At the r2SCAN, harmonic, at constant volume level, monoclinic titanium vanadium carbide Ti2V2C3 (C2/m) shows a lattice specific heat at 298 K in the harmonic approximation (r2SCAN) of 120.4 J/(mol K).